Computed values

With r²SCAN+rVV10, we obtain for Li2CaBr4 (I4/mmm) a cell volume (Z = 2) of 356.6 Å³.
With DFT-r2SCAN, we obtain for LaFe2P2 (I4/mmm) a cell volume (10 atoms) of 169.0 Å³.
With DFT-PBEsol, we obtain for PdNi3Si4 (Pm) a cell volume of 100.2 Å³, a number of atoms in the cell of 8 and a volume per atom of 12.52 Å³.
With DFT-PBEsol, we obtain for Ti3NbC2N2 (No. 160) a cell volume (hexagonal axes, Z = 3) of 237.8 Å³.